Simulation summary

[r2SCAN] CoPd₆Zn (#123): interband ε_2 at 0.5 eV = 59, interband ε_2 at 0.75 eV = 47, interband ε_2 at 1 eV = 43, interband ε_2 at 1.25 eV = 37, interband ε_2 at 1.5 eV = 34, interband ε_2 at 2 eV = 20
[r2SCAN] SrLa3Ni8 (R3m): interband ε_2 at 0.5 eV = 38, interband ε_2 at 0.75 eV = 49, interband ε_2 at 1 eV = 61, interband ε_2 at 1.25 eV = 46, interband ε_2 at 1.5 eV = 31, interband ε_2 at 2 eV = 20